First-principles data

Compound & Symmetry & Theory & Result \\
\hline
HfAu$_6$Zn$_6$ & P6/mmm & r2SCAN meta-GGA & interband imaginary permittivity ε″ at 3 eV 16; interband imaginary permittivity ε″ at 5 eV 5.7 \\
BaIrAgIn$_2$ & P4/mmm & r2SCAN meta-GGA & interband imaginary permittivity ε″ at 3 eV 17; interband imaginary permittivity ε″ at 5 eV 6.0 \\
Ni$_8$Bi$_8$SI & P4 & r2SCAN meta-GGA & interband imaginary permittivity ε″ at 0.5 eV 26; interband imaginary permittivity ε″ at 0.75 eV 17; interband imaginary permittivity ε″ at 1 eV 16; interband imaginary permittivity ε″ at 1.25 eV 12; interband imaginary permittivity ε″ at 1.5 eV 15; interband imaginary permittivity ε″ at 2 eV 17 \\
Co$_7$Pd & Fm-3m & r2SCAN meta-GGA & interband imaginary permittivity ε″ at 0.5 eV 95; interband imaginary permittivity ε″ at 0.75 eV 60; interband imaginary permittivity ε″ at 1 eV 35; interband imaginary permittivity ε″ at 1.25 eV 27; interband imaginary permittivity ε″ at 1.5 eV 18; interband imaginary permittivity ε″ at 2 eV 18 \\
Sc$_6$IrAu$_5$ & Cmmm & r2SCAN meta-GGA & interband imaginary permittivity ε″ at 0.5 eV 63; interband imaginary permittivity ε″ at 0.75 eV 23; interband imaginary permittivity ε″ at 1 eV 13; interband imaginary permittivity ε″ at 1.25 eV 9.0; interband imaginary permittivity ε″ at 1.5 eV 7.6; interband imaginary permittivity ε″ at 2 eV 6.0 \\
Ta$_3$Nb & Fm-3m & r2SCAN meta-GGA & interband imaginary permittivity ε″ at 3 eV 17; interband imaginary permittivity ε″ at 5 eV 18 \\
La$_6$Mg$_{23}$Te & Fm-3m & r2SCAN meta-GGA & interband imaginary permittivity ε″ at 3 eV 9.1; interband imaginary permittivity ε″ at 5 eV 3.1 \\
Nb2WCo9 & P4/mmm & r2SCAN meta-GGA & interband imaginary permittivity ε″ at 0.5 eV 24; interband imaginary permittivity ε″ at 0.75 eV 24; interband imaginary permittivity ε″ at 1 eV 28; interband imaginary permittivity ε″ at 1.25 eV 39; interband imaginary permittivity ε″ at 1.5 eV 48; interband imaginary permittivity ε″ at 2 eV 53 \\
PdPtBi6 & R-3 & r²SCAN+rVV10 & interband imaginary permittivity ε″ at 0.5 eV 138; interband imaginary permittivity ε″ at 0.75 eV 92; interband imaginary permittivity ε″ at 1 eV 68; interband imaginary permittivity ε″ at 1.25 eV 53; interband imaginary permittivity ε″ at 1.5 eV 41; interband imaginary permittivity ε″ at 2 eV 21 \\
Ta$_2$VMn & P4/mmm & r2SCAN meta-GGA & interband imaginary permittivity ε″ at 3 eV 23; interband imaginary permittivity ε″ at 5 eV 14 \\
ThIr$_2$Zn$_2$ & P4/mmm & r2SCAN meta-GGA & interband imaginary permittivity ε″ at 0.5 eV 49; interband imaginary permittivity ε″ at 0.75 eV 31; interband imaginary permittivity ε″ at 1 eV 20; interband imaginary permittivity ε″ at 1.25 eV 20; interband imaginary permittivity ε″ at 1.5 eV 26; interband imaginary permittivity ε″ at 2 eV 31 \\
Sr$_3$As & R-3m & r²SCAN+rVV10 & interband imaginary permittivity ε″ at 0.5 eV 20; interband imaginary permittivity ε″ at 0.75 eV 14; interband imaginary permittivity ε″ at 1 eV 11; interband imaginary permittivity ε″ at 1.25 eV 7.5; interband imaginary permittivity ε″ at 1.5 eV 7.6; interband imaginary permittivity ε″ at 2 eV 5.5 \\